DFT results

Cs2NiAs2 (Cmcm, orthorhombic)
functional: DFT (r2SCAN)
shear modulus: 10 GPa
Young's modulus of elasticity: 26 GPa